## MoSTe (P3m1)
PBE+D3(BJ) results
cell volume V (Z = 4): 245.5 Å³
volume per atom: 20.46 Å³

## monoclinic Ga₂PAs (Pm)
PBE results
cell volume V: 271.2 Å³
number of formula units Z: 3

## NaGeO6I (P312)
HSE06 results
cell volume V: 113.2 Å³
number of atoms in the cell: 9

## monoclinic AgPt₂Si (C2/m)
r2SCAN results
cell volume V: 250.8 Å³
number of formula units Z: 4

## β-uranium trioxide (P2₁)
r2SCAN+D3 results
cell volume V (40 atoms): 608.0 Å³
volume per atom: 15.20 Å³

## ZnPdSb2F16 (P-1)
r2SCAN+rVV10 results
cell volume V: 279.2 Å³
number of formula units Z: 1

## rhombohedral Li₄CuH₃ (R3̄m)
vdW-DF3-opt2 results
cell volume V (hexagonal axes): 214.6 Å³
number of formula units Z: 3

## C4H4GaI3N2 (P-1)
rVV10 results
cell volume V (Z = 2): 536.0 Å³

## tetragonal ordered Ga₀.₅Al₀.₅P (P4̄m2)
PBE results
cell volume V (4 atoms): 83.79 Å³

## monoclinic Ba₂PtAu₂ (C2/m)
r2SCAN results
cell volume V: 285.5 Å³
number of atoms in the cell: 10
volume per atom: 28.55 Å³

## tetragonal BaTe₂S (P4̄2₁m)
PBEsol results
cell volume V (Z = 2): 251.4 Å³
volume per atom: 31.43 Å³

## tetragonal LuFe₂Pb₂ (I4/mmm)
SevenNet-0 (machine-learned potential) results
remark: doubtful: it relaxed to a cell whose proportions differ from the given one's by over 8%
cell volume V: 212.1 Å³
number of formula units Z: 2
volume per atom: 21.21 Å³

## K2Mg3F8 (C2/m)
r2SCAN results
cell volume V (Z = 2): 380.9 Å³

## monoclinic NbWO₄ (P2/m)
rVV10 results
cell volume V: 74.17 Å³
number of atoms in the cell: 6

## hexagonal TiTa₄As₃P₂ (P6₃/mmc)
r2SCAN results
cell volume V: 333.2 Å³
number of formula units Z: 2
volume per atom: 16.66 Å³

## CuGaO2 (Pna21)
r2SCANh results
cell volume V (16 atoms): 188.8 Å³
volume per atom: 11.80 Å³

## Cd2SeTe (R3m)
r2SCAN+D3(BJ) results
cell volume V (hexagonal axes): 375.3 Å³
number of formula units Z: 3

## tetragonal Ag₂CoSn (P4/nmm)
LDA results
cell volume V: 125.3 Å³
number of atoms in the cell: 8
volume per atom: 15.66 Å³

## rhombohedral MoAl₅ (R3̄c)
MS1 results
cell volume V (hexagonal axes, Z = 6): 552.3 Å³

## trigonal Ag₂MnF₆ (P3̄)
r2SCAN+U results
cell volume V: 117.5 Å³
number of formula units Z: 1

## orthorhombic BeZnI₄ (I222)
HSE06+D3 results
cell volume V: 465.8 Å³
number of atoms in the cell: 12
volume per atom: 38.82 Å³

## monoclinic Ga₂NAs (Cm)
r2SCAN results
cell volume V (Z = 6): 397.1 Å³
volume per atom: 16.54 Å³

## hexagonal RhCo₅ (P6̄2m)
PET-OMat-S (machine-learned potential) results
cell volume V: 68.93 Å³
number of atoms in the cell: 6
volume per atom: 11.49 Å³

## RbK3Ag4Se4 (I4mm)
PBEsol results
cell volume V (24 atoms): 615.3 Å³

## monoclinic SrN₃Cl (P2₁/m)
PBEsol results
cell volume V: 164.9 Å³
number of formula units Z: 2

## tetragonal CuNb₂Sb₃ (P4̄m2)
LDA results
cell volume V (6 atoms): 113.4 Å³

## monoclinic Co₃OF₅ (P2₁)
r2SCAN+U results
cell volume V (Z = 2): 203.0 Å³

## tetragonal Mn₃Ta₅ (P4/mmm)
r2SCAN results
cell volume V (Z = 1): 121.6 Å³

## tetragonal Rh₅Cu (P4/mmm)
r2SCAN results
cell volume V (Z = 1): 80.46 Å³

## rhombohedral LiAlTi₂O₆ (R3)
r2SCAN results
cell volume V (hexagonal axes, 30 atoms): 286.2 Å³

## trigonal ScInN₂ (P3̄m1)
r2SCAN+rVV10 results
cell volume V: 285.6 Å³
number of formula units Z: 6

## AcCoIO6 (P312)
r2SCAN results
cell volume V (Z = 1): 128.2 Å³